Calculated properties

Within HSE06 configuration-coordinate curves (equal parabolas), with PBE+U band edges corrected to HSE06, an impurity atom of magnesium in the Al₁₂Ga₂₄N₃₆ lattice is found to have a capture barrier for holes of 0.000300 eV.